{"compound": "PrNi2Si2", "space_group": "I4/mmm", "system": "(001) surface", "method": "r2SCAN", "adsorption energy of whole NH3 in r2SCAN [eV]": -0.75}